Calculated properties

## emplectite BiCuS2
r²SCANh results
computed band gap: 1.35 eV
observed: band gap 1.65 eV (approximate value)

## Sr2CaGa2Ge2 (space group Immm)
r2SCAN results
unscreened free-carrier plasma energy ħω_p: 2.51 eV
minimum unscreened plasma energy over polarizations: 1.05 eV
lowest bulk plasmon energy: 12.37 eV
threshold photon energy ħω_ib for interband absorption: 0.40 eV
solar absorptance αs (opaque): 58 %
VLT (10 nm film): 27 %